First-principles data

[DFT-r2SCAN] thallium periodate in I41/a, no. 88: electron eff. mass (ab plane) = 0.79 m_e, electron effective mass me* along the c direction = 1.0 m_e